Calculated properties

* BaAuBi2 (Cmcm): r²SCAN+rVV10 absorption cross section per unit volume of a small sphere in water from 400 to 700 nm 17 μm²/μm³, absorption cross section per unit volume of a small sphere in water from 700 to 1350 nm 8.2 μm²/μm³
* La<sub>3</sub>AuIn<sub>3</sub>Ge<sub>2</sub> (P-62m, hexagonal): r2SCAN meta-GGA absorption cross section per unit volume of a small sphere in water from 400 to 700 nm 13 μm²/μm³, absorption cross section per unit volume of a small sphere in water from 700 to 1350 nm 4.1 μm²/μm³
* Ac<sub>2</sub>IrBr (R-3m, rhombohedral): r²SCAN+rVV10 absorption cross section per unit volume of a small sphere in water from 400 to 700 nm 13 μm²/μm³, absorption cross section per unit volume of a small sphere in water from 700 to 1350 nm 11 μm²/μm³
* Nb<sub>4</sub>AlC<sub>2</sub>As (P-6m2, hexagonal): r2SCAN meta-GGA absorption cross section per unit volume of a small sphere in water from 400 to 700 nm 11 μm²/μm³, absorption cross section per unit volume of a small sphere in water from 700 to 1350 nm 5.4 μm²/μm³
* Y2NiCu2 (C2/m): r2SCAN meta-GGA absorption cross section per unit volume of a small sphere in water from 400 to 700 nm 21 μm²/μm³, absorption cross section per unit volume of a small sphere in water from 700 to 1350 nm 5.2 μm²/μm³
* Sr3LaZn4 (P4/mmm): r2SCAN meta-GGA absorption cross section per unit volume of a small sphere in water from 400 to 700 nm 31 μm²/μm³, absorption cross section per unit volume of a small sphere in water from 700 to 1350 nm 6.5 μm²/μm³
* ordered Mg<sub>0.5</sub>Zn<sub>0.5</sub>Ga<sub>3</sub> (P4/mmm, tetragonal): r2SCAN meta-GGA absorption cross section per unit volume of a small sphere in water from 400 to 700 nm 6.6 μm²/μm³, absorption cross section per unit volume of a small sphere in water from 700 to 1350 nm 2.4 μm²/μm³
* Ba<sub>4</sub>MgSn<sub>3</sub>O<sub>12</sub> (Im-3m, cubic): r2SCAN meta-GGA absorption cross section per unit volume of a small sphere in water from 400 to 700 nm 0.96 μm²/μm³, absorption cross section per unit volume of a small sphere in water from 700 to 1350 nm 14 μm²/μm³
* Ca<sub>2</sub>Pd<sub>5</sub>Au<sub>2</sub>In (P4/mbm, tetragonal): r2SCAN meta-GGA absorption cross section per unit volume of a small sphere in water from 400 to 700 nm 19 μm²/μm³, absorption cross section per unit volume of a small sphere in water from 700 to 1350 nm 7.0 μm²/μm³
* V<sub>4</sub>Ru<sub>5</sub>Ga (P4/mmm, tetragonal): r2SCAN meta-GGA absorption cross section per unit volume of a small sphere in water from 400 to 700 nm 6.8 μm²/μm³, absorption cross section per unit volume of a small sphere in water from 700 to 1350 nm 3.1 μm²/μm³
* HfZnIn<sub>2</sub> (P4/mmm, tetragonal): r2SCAN meta-GGA absorption cross section per unit volume of a small sphere in water from 400 to 700 nm 10 μm²/μm³, absorption cross section per unit volume of a small sphere in water from 700 to 1350 nm 5.5 μm²/μm³
* W<sub>5</sub>Mn (Cmmm, orthorhombic): r2SCAN meta-GGA absorption cross section per unit volume of a small sphere in water from 400 to 700 nm 12 μm²/μm³, absorption cross section per unit volume of a small sphere in water from 700 to 1350 nm 3.4 μm²/μm³
* In5GaSn4 (P4/mmm): r2SCAN meta-GGA absorption cross section per unit volume of a small sphere in water from 400 to 700 nm 4.8 μm²/μm³, absorption cross section per unit volume of a small sphere in water from 700 to 1350 nm 1.0 μm²/μm³
* Ni<sub>2</sub>RhPtSi<sub>2</sub> (P4mm, tetragonal): r2SCAN meta-GGA absorption cross section per unit volume of a small sphere in water from 400 to 700 nm 12 μm²/μm³, absorption cross section per unit volume of a small sphere in water from 700 to 1350 nm 4.1 μm²/μm³
* Ga<sub>8</sub>Ge (Fmmm, orthorhombic): r2SCAN meta-GGA absorption cross section per unit volume of a small sphere in water from 400 to 700 nm 3.6 μm²/μm³, absorption cross section per unit volume of a small sphere in water from 700 to 1350 nm 0.85 μm²/μm³
* Y4Rh2Pt (R-3m): r2SCAN meta-GGA absorption cross section per unit volume of a small sphere in water from 400 to 700 nm 22 μm²/μm³, absorption cross section per unit volume of a small sphere in water from 700 to 1350 nm 6.4 μm²/μm³